* Ba2CuP2O8 in No. 12: r2SCAN+U NN P–O separation 1.52 Å, NN Cu–O separation 1.95 Å, NN Ba–O separation 2.63 Å
* ordered Hf0.5Zr0.5P in No. 164: r2SCAN resistivity–mean free path product along the worst axis 40.9 ×10⁻¹⁶ Ω m²